At the r2SCAN+rVV10 with HSE06 band edges level, Fm-3m RbBr(100) on P-1 Ca2V2O7(100) shows a valence offset (film less substrate) of 0.859 eV and a conduction offset (film less substrate) of 1.71 eV.
According to DFT (r2SCAN), monoclinic CrCuKSe2S (space group P2_1/m, No. 11) has a quadrupole coupling size (Cu) of 19.1 MHz, a highest NQR line (Cu) of 10.6 MHz, a field gradient Vzz (Cr) of 1.55 ×10²¹ V/m², a field gradient's asymmetry (Cr) of 0.40, a quadrupole coupling size (Cr) of 5.61 MHz and a highest NQR line (Cr) of 2.88 MHz.
At the r2SCAN with HSE06 band edges level, a La vacancy defect in orthorhombic LaCN2F (space group Cmcm, No. 63) (in equilibrium with the host's decomposition products) (remark: further charges may be stable) shows a formation energy with Fermi level in mid gap of 6.33 eV.
According to vdW-DF-cx, SiTeS (space group P21/c) has a volume of 28.2 Å³ per atom.
At the r2SCAN+rVV10 level, monoclinic Nd11As12Se11 (space group C2/m, No. 12) shows a volume of 24.1 Å³ per atom.
At the DFT (r2SCAN) level, orthorhombic IrRhZr2 (space group Cmcm, No. 63) shows a states at the Fermi level of 0.37 per eV per atom.
According to DFT (r2SCAN), Sr3Cu2Sn7 (space group Cmmm) has a states at the Fermi level of 0.36 per eV per atom.
According to DFT (PBEsol), Pb4S3Se (space group Pmmn) has an energy of formation of -0.55 eV per atom.
At the HISS level, orthorhombic FeTlBr3(010) surface (space group Pnma, No. 62) (7.6 Å slab) shows a net moment of 0.80 μB per atom.
According to DFT (r2SCAN), monoclinic ordered Y3SiSe0.5S1.5 (space group C2/m, No. 12) has an absorption of a small sphere in water (400 to 700 nm) of 18 μm²/μm³ and an absorption of a small sphere in water (700 to 1350 nm) of 13 μm²/μm³.
At the DFT (r2SCAN) level, orthorhombic TaGe (space group Immm, No. 71) shows a permittivity at 633 nm (ε1) of 5.3 and a permittivity at 633 nm (ε2) of 23.
According to r2SCAN+rVV10 with HSE06 band edges, the zinc-blende BN(110)/HfO2(011) [Pbca] interface, lattice match 2 has a valence offset (film less substrate) of 0.867 eV and a conduction offset (film less substrate) of 0.650 eV.
According to r2SCAN+rVV10, orthorhombic Ca5Sb2Te2 (space group Cmce, No. 64) (at T = 300 K) has a lattice thermal conductivity (a) of 1.2 W/(m K), a lattice thermal conductivity (b) of 0.95 W/(m K) and a lattice thermal conductivity (c) of 1.1 W/(m K).
According to r2SCAN+rVV10, rhombohedral Ba3S2 (space group R-3m, No. 166) has a shear modulus of 5.6 GPa, a Young's modulus of 15.6 GPa, a Poisson ratio of 0.40, a density of 3.96 g/cm³, a hydrostatic bulk modulus of 25.5 GPa and a universal anisotropy index of 29.
At the DFT (r2SCAN) level, Gd3ScO6 (space group Cmc21) shows a shear modulus of 61.1 GPa, a Young's modulus of 160 GPa, a Poisson ratio of 0.31, a density of 7.23 g/cm³, a hydrostatic bulk modulus of 141 GPa and a universal anisotropy index of 0.66.
According to DFT (r2SCAN), the F–Zn complex (F_N–Zn_Ga) in wurtzite GaN has a transition level above valence band (+1/-1) of 2.55 eV.
According to HSE06+BSE, trigonal GaSF (space group P3m1, No. 156) has a refractive index at 589 nm with excitons of 2.217.
Measurements on Li2ZrCl6 (phase not stated) find a density of 2.5 g/cm³ (298 K). According to r2SCAN+rVV10, Li2ZrCl6 (space group R-3) has an energy above hull of 0.0 meV/atom, a cohesive energy of 4.07 eV/atom and a density of 2.63 g/cm³.
According to r2SCAN+U on a learned potential's paths, O vacancy migration in monoclinic TaFeSr2O6 (space group P2_1/c, No. 14) (ion charge: -2, path: the easiest) has a migration barrier of 0.85 eV.
According to hybrid DFT (HSE06), the Al–N complex (Al_Ti–N_O) in anatase TiO2 has a transition level above valence band (+4/+1) of 2.26 eV, a transition level below conduction band (+4/+1) of 1.38 eV, a transition level above valence band (+1/-2) of 2.40 eV and a transition level below conduction band (+1/-2) of 1.25 eV.
At the r2SCAN+rVV10 level, a P-Ti3AlC(100)/tetragonal Pt2Si(100) stack shows a work of separation of 3.43 J/m², a shortest distance across of 2.42 Å and a contact potential of -1.61 eV.
At the r2SCAN+U and r2SCAN level, trigonal CoLaTeO6 (space group P312, No. 149) shows a strongest Raman line of 721 cm-1, a strongest Raman line percent of area of 59, a strongest Raman line efficiency of 370 ×10⁻⁹ per cm per sr, a total Raman efficiency of 630 ×10⁻⁹ per cm per sr and a mean electronic permittivity of 4.28.
According to DFT (r2SCAN), LaMg7Al5 (space group Imm2) has an interband ε2 (0.5 eV) of 127, an interband ε2 (0.75 eV) of 90, an interband ε2 (1 eV) of 59, an interband ε2 (1.25 eV) of 48, an interband ε2 (1.5 eV) of 42 and an interband ε2 (2 eV) of 23.
At the r2SCAN+rVV10 level, monoclinic NpCeK2Te4 (space group P2/m, No. 10) shows an energy above hull of 0.0 meV/atom, a cohesive energy of 4.19 eV/atom, a density of 5.38 g/cm³ and a formation energy with spin-orbit coupling of -1.502 eV/atom.
According to r2SCAN+D3(BJ)-ATM, tetragonal PdCs2H4 (space group P4_2/mnm, No. 136) (remark: without LO-TO splitting) has a top optical phonon of 1871 cm⁻¹.
At the DFT (r2SCAN) level, tetragonal Ga3CuPt4La2 (space group P-4m2, No. 115) shows a nearest neighbours (Pt–Ga) of 2.52 Å, a nearest neighbours (Pt–Cu) of 2.57 Å and a nearest neighbours (La–Pt) of 3.17 Å.
Experimentally, Mo2B (I4/mcm) has a Debye temperature of 478 K (calorimetric, low-temperature specific heat). According to DFT (r2SCAN), tetragonal Mo2B (remark: metallic, and in good metals electrons carry most of the heat) has a bulk over shear modulus of 1.94, a longitudinal sound speed of 7.46 km/s, a transverse sound speed of 4.12 km/s, a mean sound speed of 4.59 km/s, a Debye temperature of 595 K and a minimum lattice thermal conductivity of 1.7 W/(m K).
According to HISS+SOC, monoclinic Mg6Ca3SrBa2 (space group C2/m, No. 12) has a density of states within about 0.4 eV of the Fermi level of 0.748 states/eV per atom and an energy of mixing from BaCaMg2 and SrCaMg2 in the P4/mmm structure of 0.240 meV/atom.
According to PBEsol+D3(BJ), monoclinic I2Br (space group C2, No. 5) (+1% [100] uniaxial strain, lateral dimensions fixed) (remark: doubtful) has a hole mass (harmonic mean over directions) of 0.981 m_e.
According to DFT (r2SCAN), monoclinic Cu2AgTeS (space group P2_1/m, No. 11) has an elastic constant (C44) of 1.6 GPa, an elastic constant (C55) of 15.5 GPa, an elastic constant (C66) of 12.1 GPa, an elastic constant (C15) of -2.6 GPa, an elastic constant (C25) of -0.2 GPa and an elastic constant (C35) of 1.3 GPa.
At the hybrid DFT (HSE06) level, orthorhombic AgPdNb4 (space group Cmmm, No. 65) shows a volume of 17.0 Å³ per atom.
According to r2SCAN+rVV10, TlTaI6 (space group C2/c) has an energy above hull of 0.0 meV/atom, a cohesive energy of 3.00 eV/atom, a density of 6.07 g/cm³ and a formation energy with spin-orbit coupling of -0.549 eV/atom.